1. PtO2 on WSTe: HSE06 with r2SCAN's spin-orbit shift (remark: unreliable, as it has next to no gap) theoretical band gap of WSTe 1.65 eV, theoretical band gap of PtO2 3.43 eV
2. BiOCl on ZrNBr: HSE06 with r2SCAN's spin-orbit shift theoretical band gap of ZrNBr 2.58 eV, theoretical band gap of BiOCl 3.51 eV